Calculations on the (11-21) surface of PrPdPb (P-62m) (ending in PdPb over Pr) with r²SCAN yield a work function Φ of 3.91 eV. With PBEsol, we obtain for a (110) slab of Ag₃In₈Ga intermetallic (No. 89) a work function Φ of 4.12 eV. With r2SCAN+rVV10, we obtain for the (10-14) surface of Fe5Co2 (R-3m) a work function Φ of 4.20 eV. With r²SCAN, we obtain for a (001) slab of Nb₃AlC (niobium aluminum carbide) (No. 63) (outermost layer NbAl, subsurface Nb) a work function Φ of 4.19 eV. Calculations on a (011) slab of LiDy₂Ir₂ intermetallic (No. 71) with r²SCAN yield a work function Φ of 3.36 eV. With r²SCAN, we obtain for a (11-22) slab of TiC (titanium carbide) (No. 194) a work function Φ of 2.68 eV. As measured, TiC (Fm-3m) has a work function of 3.35 eV (apparent (Richardson) work function, thermionic emission). With r²SCAN, we obtain for a (0001) slab of CaYPd₄In₂ intermetallic (No. 187) (outermost layer half a layer of Ca, subsurface Pd) a work function Φ of 2.50 eV. With r²SCAN, we obtain for a (131) slab of Co₃Ga₂Ge (cobalt gallium germanide) (No. 65) a work function Φ of 4.68 eV.